monoclinic Ca2CoPt3 (C2/m)
functional: r²SCAN
total magnetic moment: 0.00 μB per formula unit

monoclinic VP2O7 (P21)
functional: PBE+U
total magnetic moment: 1.0 μB per formula unit

pyrite-type manganese ditelluride (Pa-3)
functional: revPBE
remark: in its own antiferromagnetic order
total magnetic moment: 0.00 μB per formula unit

monoclinic CoFe (P21/m)
functional: GGA-PBEsol
total magnetic moment: 4.32 μB per formula unit

cubic Ca15BeO16 (F-43m)
functional: r2SCAN0
total magnetic moment: 0.00 μB per formula unit

ZrVS4 (P-3m1)
functional: rVV10
remark: another spin order may be lower
total magnetic moment: 1.02 μB per formula unit

tetragonal Fe4Mn2CoPt (P4/mmm)
functional: GGA-PBE
remark: another spin order may be lower
total magnetic moment: 17.40 μB per formula unit

hexagonal vanadium monoarsenide (P63/mmc)
functional: r²SCAN
total magnetic moment: 0.00 μB per formula unit

cubic ScCo2Pb (Fm-3m)
functional: v2-sregTM
remark: another spin order may be lower
total magnetic moment: 1.17 μB per formula unit

rhombohedral Na2Zn(SeO3)2 (R-3)
functional: r²SCAN
total magnetic moment: 0.00 μB per formula unit

orthorhombic SrTh3Ni4 (Pmmn)
functional: r2SCAN+rVV10
total magnetic moment: 0.23 μB per formula unit

cubic ScPtBi (F-43m)
functional: r2SCAN+rVV10
total magnetic moment: 0.00 μB per formula unit